DFT results

tetragonal TiAg3 [#123] by r²SCAN → calculated density 9.021 g cm⁻³, mean nearest-neighbour (NN) spacing 2.851 Å, unit-cell parameter a 2.851 Å, length of lattice vector c 8.413 Å, ⟨d⟩ from the Ag site to its 12 NNs 2.896 Å